Formula & Symmetry & Method & Remark & Calculated part of the gap that surface states fill [eV] & Calculated reach of filled surface states into the gap [eV] & Calculated reach of empty surface states into the gap [eV] \\
\hline
BeSi4O9 & C2 & a search for surface states (r²SCAN) & may differ on a face or cut of like energy & 0.75 & 0.32 & 0.42 \\